Within r2SCAN+rVV10, KPd2AlO6 in P-31m is found to have a net magnetic moment per f.u. of 0.00 μ_B.
KBaMn3GaAs4 in P2 was studied in r2SCAN meta-GGA (remark: the magnetic order is undecided), where its total spin moment equals 5.0 μB per formula unit.